Calculated properties

According to r2SCAN, NdZn2 (space group Imma) (remark: 4f moments left out) has a magnetic moment per atom of 0.0 Bohr magnetons per atom. When NdZn2 (Imma) is measured, the saturation moment per atom is 0.607 μB (KHg2 type). At the r2SCAN level, LiTbMgHg4 (space group R3m) (remark: 4f moments left out) shows a magnetic moment per atom of 0.0 Bohr magnetons per atom. At the r2SCAN level, EuRhIn<sub>2</sub> (space group Cmcm) shows a magnetic moment per atom of 1.7 Bohr magnetons per atom. According to r2SCAN, PdBO<sub>2</sub> (space group R-3m) has a magnetic moment per atom of 0.0 Bohr magnetons per atom. At the rev-vdW-DF2 level, Zr2TiBr6 (space group Cm) shows a magnetic moment per atom of 0.0 Bohr magnetons per atom. According to HSE06, beta-Be<sub>3</sub>N<sub>2</sub> has a magnetic moment per atom of 0.0 Bohr magnetons per atom. At the r2SCAN level, Pa<sub>3</sub>Fe<sub>2</sub> (space group R-3) shows a magnetic moment per atom of 0.0 Bohr magnetons per atom. At the r2SCAN level, HfNi<sub>3</sub>B<sub>2</sub> (space group P6/mmm) shows a magnetic moment per atom of 0.2 Bohr magnetons per atom. At the r2SCAN level, Li<sub>2</sub>BeTiO<sub>4</sub> (space group Pc) shows a magnetic moment per atom of 0.0 Bohr magnetons per atom. According to HSE06, Rb<sub>2</sub>Li<sub>2</sub>GeO<sub>4</sub> (space group P-1) has a magnetic moment per atom of 0.0 Bohr magnetons per atom. According to r²SCAN+U, KFe3O6 (space group P6322) (remark: the magnetic order is undecided) has a magnetic moment per atom of 0.0 Bohr magnetons per atom. According to PBE, BaNd<sub>2</sub>NiO<sub>5</sub> (space group Immm) (remark: 4f moments left out) has a magnetic moment per atom of 0.0 Bohr magnetons per atom. According to r²SCAN+rVV10, MgCu (space group Pm-3m) has a magnetic moment per atom of 0.0 Bohr magnetons per atom. At the r2SCAN level, PbSn<sub>2</sub> (space group I4<sub>1</sub>/amd) shows a magnetic moment per atom of 0.0 Bohr magnetons per atom. At the r²SCAN+rVV10 level, Y<sub>2</sub>CBr<sub>2</sub> (space group P-3m1) shows a magnetic moment per atom of 0.0 Bohr magnetons per atom. At the r²SCAN+rVV10 level, Cs2Se3S2 (space group P212121) shows a magnetic moment per atom of 0.0 Bohr magnetons per atom. According to r²SCAN+rVV10, MgSeS (space group P2<sub>1</sub>3) has a magnetic moment per atom of 0.0 Bohr magnetons per atom. According to r²SCAN+rVV10, K<sub>3</sub>Lu<sub>3</sub>Pt<sub>2</sub>S<sub>10</sub> (space group Cm) has a magnetic moment per atom of 0.0 Bohr magnetons per atom. According to HSE06, PbCdInF7 (space group Cm) has a magnetic moment per atom of 0.0 Bohr magnetons per atom. At the r2SCAN level, Mg3Hg (space group P63/mmc) shows a magnetic moment per atom of 0.0 Bohr magnetons per atom. At the r2SCAN level, Na3Co2AlO6 (space group C2/m) shows a magnetic moment per atom of 0.0 Bohr magnetons per atom. At the r²SCAN+rVV10 level, Cu<sub>3</sub>HgTeI<sub>3</sub> (space group C222<sub>1</sub>) shows a magnetic moment per atom of 0.0 Bohr magnetons per atom. According to r2SCAN, PtAlSb (space group F-43m) has a magnetic moment per atom of 0.0 Bohr magnetons per atom. At the r²SCAN+rVV10 level, Ho3Rh2Ge3 (space group Cmcm) (remark: 4f moments left out) shows a magnetic moment per atom of 0.0 Bohr magnetons per atom.